First-principles data

| Crystal | Space group | Method | Result |
|---|---|---|---|
| CdZn2SeTe2 | I-4m2 | DFT-LDA | volume of the conventional unit cell (Z = 2) 320.1 Å³ |
| CoAuSn4 | P4/mmm | r2SCAN+rVV10 | volume of the conventional unit cell 130.9 Å³; number of atoms in the cell 6 |
| K2Y2V3O10 | I4/mmm | PBE+U | volume of the conventional unit cell (Z = 2) 436.2 Å³; volume per atom 12.83 Å³ |
| GeSe | P63mc | DFT-LDA | volume of the conventional unit cell 105.3 Å³; number of formula units Z 2 |
| SnMo3S7Te | P3m1 | rev-vdW-DF2 | volume of the conventional unit cell 237.0 Å³; number of atoms in the cell 12 |
| NiMn6Cl14 | P-3 | r2SCAN+U+rVV10 | volume of the conventional unit cell (21 atoms) 456.8 Å³ |
| C13H14N3O4P | C2 | r2SCAN+rVV10 | volume of the conventional unit cell 1267 Å³; number of formula units Z 4; volume per atom 9.050 Å³ |
| Au9Ag2CuIn3 | P3m1 | rev-vdW-DF2 | volume of the conventional unit cell (15 atoms) 303.3 Å³ |
| K3PaV2Se6 | C2/m | r2SCAN+rVV10 | volume of the conventional unit cell 609.6 Å³; number of atoms in the cell 24 |
| pyrite-type PtBi2 | Pa-3 | LAK | volume of the conventional unit cell (12 atoms) 334.3 Å³ |
| In2S3 | P21/m | r2SCAN meta-GGA | volume of the conventional unit cell (Z = 2) 254.1 Å³; volume per atom 25.41 Å³ |
| Na3H3I2ClBr3 | Cm | PET-OMat-S+D3(BJ) (machine-learned potential) | volume of the conventional unit cell 651.8 Å³; number of formula units Z 2; volume per atom 27.16 Å³ |